First-principles data

At the DFT-PBEsol level, Zn7MgS8 [P3m1] shows a cell volume V of 314.0 Å³ and a number of formula units Z of 1.

At the DFT-PBEsol level, CrSbO4 [Cmcm] (remark: not the ground state) shows a cell volume V (24 atoms) of 288.4 Å³ and a volume per atom of 12.02 Å³.

At the DFT (r2SCAN) level, SiB2O5 [Pbam] shows a volume of the unit cell of 121.3 Å³ and a number of atoms in the cell of 16.

According to DFT (LDA), In2Al3As5 [R3m] has a unit cell volume (hexagonal axes, 30 atoms) of 732.5 Å³.